Simulation summary

Mg5PdZn2 (I4/mcm, #140)
functional: r²SCAN
states at the Fermi level per eV per atom of its element (Pd 4d): 0.097
states at the Fermi level per eV per atom of its element (Zn 3d): 0.005

Ga2Ni3Y (P6/mmm, #191)
functional: r²SCAN
states at the Fermi level per eV per atom of its element (Y 4d): 0.58
states at the Fermi level per eV per atom of its element (Ni 3d): 0.44
states at the Fermi level per eV per atom of its element (Ga 4s): 0.026
states at the Fermi level per eV per atom of its element (Ga 4p): 0.30

CuNiRhS4 (Imma, #74)
functional: r²SCAN
states at the Fermi level per eV per atom of its element (Cu 3d): 0.33
states at the Fermi level per eV per atom of its element (Ni 3d): 0.23
states at the Fermi level per eV per atom of its element (Rh 4d): 0.19
states at the Fermi level per eV per atom of its element (S 3p): 0.33

In4Mg5Zn (P4/mmm, #123)
functional: r²SCAN
states at the Fermi level per eV per atom of its element (Zn 3d): 0.005
states at the Fermi level per eV per atom of its element (In 5s): 0.095
states at the Fermi level per eV per atom of its element (In 5p): 0.39

AgBa2Ga4Sn3 (P-4m2, #115)
functional: r²SCAN
states at the Fermi level per eV per atom of its element (Ba 5d): 0.45
states at the Fermi level per eV per atom of its element (Ag 4d): 0.070
states at the Fermi level per eV per atom of its element (Ga 4s): 0.13
states at the Fermi level per eV per atom of its element (Ga 4p): 0.38
states at the Fermi level per eV per atom of its element (Sn 5s): 0.076
states at the Fermi level per eV per atom of its element (Sn 5p): 0.26

Ag3Ca2Sn5 (Cmc21, #36)
functional: r²SCAN
states at the Fermi level per eV per atom of its element (Ca 3d): 0.29
states at the Fermi level per eV per atom of its element (Ag 4d): 0.065
states at the Fermi level per eV per atom of its element (Sn 5s): 0.093
states at the Fermi level per eV per atom of its element (Sn 5p): 0.44

FeSb6Zn (C2/m, #12)
functional: r²SCAN+rVV10
states at the Fermi level per eV per atom of its element (Fe 3d): 1.21
states at the Fermi level per eV per atom of its element (Zn 3d): 0.037
states at the Fermi level per eV per atom of its element (Sb 5s): 0.038
states at the Fermi level per eV per atom of its element (Sb 5p): 0.37

AuCu3Zn2 (C2/c, #15)
functional: r²SCAN
states at the Fermi level per eV per atom of its element (Cu 3d): 0.11
states at the Fermi level per eV per atom of its element (Au 5d): 0.081
states at the Fermi level per eV per atom of its element (Zn 3d): 0.007

Sr4Ca3Zn (P4/mmm)
functional: r²SCAN
states at the Fermi level per eV per atom of its element (Sr 4d): 1.09
states at the Fermi level per eV per atom of its element (Ca 3d): 0.74
states at the Fermi level per eV per atom of its element (Zn 3d): 0.007

IrRu5Ti6 (Immm, #71)
functional: r²SCAN
states at the Fermi level per eV per atom of its element (Ti 3d): 0.31
states at the Fermi level per eV per atom of its element (Ru 4d): 0.11
states at the Fermi level per eV per atom of its element (Ir 5d): 0.12

Ge2La2Pd5 (P4/mmm, #123)
functional: r²SCAN
states at the Fermi level per eV per atom of its element (La 5d): 0.57
states at the Fermi level per eV per atom of its element (La 4f): 0.053
states at the Fermi level per eV per atom of its element (Pd 4d): 0.23
states at the Fermi level per eV per atom of its element (Ge 4s): 0.027
states at the Fermi level per eV per atom of its element (Ge 4p): 0.52

Co2Hf5In4 (Pbam, #55)
functional: r²SCAN
states at the Fermi level per eV per atom of its element (Hf 5d): 0.28
states at the Fermi level per eV per atom of its element (Co 3d): 0.18
states at the Fermi level per eV per atom of its element (In 5s): 0.011
states at the Fermi level per eV per atom of its element (In 5p): 0.085

Ag8Au2Zn3 (P-1, #2)
functional: r²SCAN
states at the Fermi level per eV per atom of its element (Ag 4d): 0.041
states at the Fermi level per eV per atom of its element (Au 5d): 0.069
states at the Fermi level per eV per atom of its element (Zn 3d): 0.005

N2Sc3Zn (P63/mmc, #194)
functional: r²SCAN
states at the Fermi level per eV per atom of its element (Zn 3d): 0.009
states at the Fermi level per eV per atom of its element (Sc 3d): 0.72
states at the Fermi level per eV per atom of its element (N 2p): 0.041

AgAlSc4 (C2/m, #12)
functional: r²SCAN
states at the Fermi level per eV per atom of its element (Sc 3d): 0.68
states at the Fermi level per eV per atom of its element (Ag 4d): 0.087
states at the Fermi level per eV per atom of its element (Al 3p): 0.38

Ag4Au3Zn4 (Imm2, #44)
functional: r²SCAN
states at the Fermi level per eV per atom of its element (Ag 4d): 0.037
states at the Fermi level per eV per atom of its element (Au 5d): 0.061
states at the Fermi level per eV per atom of its element (Zn 3d): 0.004

MgAu4Zn2Ga (R-3m)
functional: r²SCAN
states at the Fermi level per eV per atom of its element (Au 5d): 0.058
states at the Fermi level per eV per atom of its element (Zn 3d): 0.005
states at the Fermi level per eV per atom of its element (Ga 4s): 0.15
states at the Fermi level per eV per atom of its element (Ga 4p): 0.27

NiPdTaTe3 (P21/m, #11)
functional: r²SCAN+rVV10
states at the Fermi level per eV per atom of its element (Ni 3d): 0.35
states at the Fermi level per eV per atom of its element (Pd 4d): 0.36
states at the Fermi level per eV per atom of its element (Ta 5d): 0.39
states at the Fermi level per eV per atom of its element (Te 5s): 0.007
states at the Fermi level per eV per atom of its element (Te 5p): 0.33

YbZr2H7 (I4mm)
functional: r²SCAN
states at the Fermi level per eV per atom of its element (Yb 5d): 0.058
states at the Fermi level per eV per atom of its element (Yb 4f): 0.29
states at the Fermi level per eV per atom of its element (Zr 4d): 0.28
states at the Fermi level per eV per atom of its element (H 1s): 0.004

MnNi6Zn3 (P21/m)
functional: r²SCAN
states at the Fermi level per eV per atom of its element (Mn 3d): 0.24
states at the Fermi level per eV per atom of its element (Ni 3d): 0.59
states at the Fermi level per eV per atom of its element (Zn 3d): 0.011

Al3N4Ti (Pm-3m, #221)
functional: r²SCAN
states at the Fermi level per eV per atom of its element (Al 3p): 0.002
states at the Fermi level per eV per atom of its element (Ti 3d): 1.10
states at the Fermi level per eV per atom of its element (N 2p): 0.031

Ag6AsCl12 (R-3, #148)
functional: r²SCAN+rVV10
states at the Fermi level per eV per atom of its element (Ag 4d): 0.39
states at the Fermi level per eV per atom of its element (As 4s): 0.048
states at the Fermi level per eV per atom of its element (As 4p): 0.009
states at the Fermi level per eV per atom of its element (Cl 3p): 0.29

MnNi4 (I4/m, #87)
functional: r²SCAN
states at the Fermi level per eV per atom of its element (Mn 3d): 0.25
states at the Fermi level per eV per atom of its element (Ni 3d): 0.75

In4MgRh (I4/mcm, #140)
functional: r²SCAN
states at the Fermi level per eV per atom of its element (Rh 4d): 0.40
states at the Fermi level per eV per atom of its element (In 5s): 0.095
states at the Fermi level per eV per atom of its element (In 5p): 0.39

AlCa2Pt2Zn (Ibam, #72)
functional: r²SCAN
states at the Fermi level per eV per atom of its element (Ca 3d): 0.32
states at the Fermi level per eV per atom of its element (Pt 5d): 0.19
states at the Fermi level per eV per atom of its element (Zn 3d): 0.008
states at the Fermi level per eV per atom of its element (Al 3p): 0.62

La2SbP (R-3m)
functional: r²SCAN+rVV10
states at the Fermi level per eV per atom of its element (La 5d): 0.073
states at the Fermi level per eV per atom of its element (La 4f): 0.017
states at the Fermi level per eV per atom of its element (Sb 5s): 0.00
states at the Fermi level per eV per atom of its element (Sb 5p): 0.098
states at the Fermi level per eV per atom of its element (P 3p): 0.040

Ca2In2Mg3 (C2/m, #12)
functional: r²SCAN
states at the Fermi level per eV per atom of its element (Ca 3d): 0.45
states at the Fermi level per eV per atom of its element (In 5s): 0.041
states at the Fermi level per eV per atom of its element (In 5p): 0.45

Ca5Ga4 (C2/m, #12)
functional: r²SCAN
states at the Fermi level per eV per atom of its element (Ca 3d): 0.39
states at the Fermi level per eV per atom of its element (Ga 4s): 0.018
states at the Fermi level per eV per atom of its element (Ga 4p): 0.72

NbPdGa (I4mm)
functional: r²SCAN
states at the Fermi level per eV per atom of its element (Nb 4d): 0.59
states at the Fermi level per eV per atom of its element (Pd 4d): 0.31
states at the Fermi level per eV per atom of its element (Ga 4s): 0.043
states at the Fermi level per eV per atom of its element (Ga 4p): 0.14

AuRh2Zn3Zr3 (P-62m, #189)
functional: r²SCAN
states at the Fermi level per eV per atom of its element (Zr 4d): 1.04
states at the Fermi level per eV per atom of its element (Rh 4d): 0.36
states at the Fermi level per eV per atom of its element (Au 5d): 0.061
states at the Fermi level per eV per atom of its element (Zn 3d): 0.010

TiRuP (P-62m)
functional: r²SCAN
states at the Fermi level per eV per atom of its element (Ti 3d): 1.51
states at the Fermi level per eV per atom of its element (Ru 4d): 0.83
states at the Fermi level per eV per atom of its element (P 3p): 0.19

Au2NbNi3 (Cmmm, #65)
functional: r²SCAN
states at the Fermi level per eV per atom of its element (Nb 4d): 0.82
states at the Fermi level per eV per atom of its element (Ni 3d): 0.56
states at the Fermi level per eV per atom of its element (Au 5d): 0.059